DFT results

- Pb3SSeTe (space group #156): MS2 volume of the unit cell 175.6 Å³, number of formula units Z 1, volume per atom 29.26 Å³
- rock-salt BaSe (space group #225): DFT-PBEsol volume of the unit cell 281.0 Å³, number of formula units Z 4
- hexagonal WO3 (space group #191): PET-OMAD-S (machine-learned potential) volume of the unit cell 180.6 Å³, number of formula units Z 3
- RbKPb2Bi2 (space group #156): PET-MAD-S 1.6 (machine-learned potential) volume of the unit cell 247.8 Å³, number of formula units Z 1
- Pd6Sn2Si (space group #189): PET-MAD-S 1.6 (machine-learned potential) volume of the unit cell 145.4 Å³, number of formula units Z 1
- ScZrBi (space group #129): vdW-DF2 volume of the unit cell 160.5 Å³, number of formula units Z 2
- Gd2Ni2In (space group #127): DFT-r2SCAN volume of the unit cell 202.1 Å³, number of formula units Z 2, volume per atom 20.21 Å³
- HgCuSTe (space group #156): PBE+D4 volume of the unit cell 99.66 Å³, number of formula units Z 1
- Ta3W2Nb (space group #123): SevenNet-l3i5 (machine-learned potential) volume of the unit cell 104.6 Å³, number of formula units Z 1
- Lu2ZnPtO6 (space group #12): DFT-HSE06 volume of the unit cell 235.5 Å³, number of atoms in the cell 20
- GeSSe (space group #14): rev-vdW-DF2 volume of the unit cell (12 atoms) 306.5 Å³
- wurtzite GaP: GFN1-xTB (tight binding) volume of the unit cell (4 atoms) 90.13 Å³, volume per atom 22.53 Å³
- Ba3HfTi2O9 (space group Amm2): SevenNet-l3i5 (machine-learned potential) volume of the unit cell (Z = 2) 415.5 Å³
- Ba2BeIrO6 (space group #164): DFT-r2SCAN volume of the unit cell 272.0 Å³, number of atoms in the cell 20
- Nb3C2S2 (space group #164): DFT-r2SCAN volume of the unit cell 103.5 Å³, number of atoms in the cell 7
- CdTe (space group #166): HSE06+D3 volume of the unit cell (hexagonal axes, 12 atoms) 395.3 Å³
- MgCrO4 (space group #63): DFT-PBEsol volume of the unit cell 290.1 Å³, number of formula units Z 4
- MgZrN2 (space group #156): BLYP volume of the unit cell (4 atoms) 52.74 Å³
- MnP-type PdSi: HSE03 volume of the unit cell 117.2 Å³, number of atoms in the cell 8, volume per atom 14.66 Å³
- HfTaInAl (space group P4mm): DFT-r2SCAN volume of the unit cell (Z = 1) 75.47 Å³
- Mg4SSeTe2 (space group #156): DFT-r2SCAN volume of the unit cell 231.0 Å³, number of atoms in the cell 8, volume per atom 28.87 Å³
- PdH (space group Fm-3m): DFT-PBE volume of the unit cell (Z = 4) 70.56 Å³, volume per atom 8.820 Å³
- HfZrO4 (space group #7): DFT-r2SCAN volume of the unit cell (12 atoms) 134.3 Å³
- LiBaScP2 (space group I-4m2): DFT-r2SCAN volume of the unit cell (10 atoms) 236.9 Å³
- Pd5Cu3 (space group #12): MACE-MPA-0 (machine-learned potential) (remark: doubtful) volume of the unit cell 464.7 Å³, number of atoms in the cell 32
- Ba2GaGeAs (space group P21/m): r²SCAN+rVV10 volume of the unit cell 331.4 Å³, number of atoms in the cell 10
- Mg2Cd2SeS3 (space group P1): DFT-r2SCAN volume of the unit cell 191.5 Å³, number of atoms in the cell 8
- Mg5In (space group #189): DFT-r2SCAN volume of the unit cell 134.8 Å³, number of formula units Z 1
- Hf4NbN5 (space group R-3m): PET-OMAD-S (machine-learned potential) volume of the unit cell (hexagonal axes) 336.1 Å³, number of atoms in the cell 30, volume per atom 11.20 Å³
- Cu (space group Fm-3m): vdW-DF-cx volume of the unit cell 45.92 Å³, number of atoms in the cell 4
- RbSc2Hf4TiN8 (space group R-3m): DFT-r2SCAN volume of the unit cell (hexagonal axes) 589.0 Å³, number of formula units Z 3, volume per atom 12.27 Å³
- Ba4SbTe2Br (space group #139): DFT-PBEsol volume of the unit cell (Z = 2) 657.0 Å³, volume per atom 41.06 Å³